{"compound": "zinc-blende MgTe", "system": "temperature: 600, bands: hse06, carriers: electrons, doping: 19", "method": "perturbation theory (r2SCAN)", "ε∞ used in AMSET": 5.0}
{"compound": "K2CdSn", "space_group": "Cmcm", "system": "temperature: 600, bands: hse06, carriers: electrons, doping: 19", "method": "perturbation theory (r2SCAN)", "ε∞ used in AMSET": 10.8}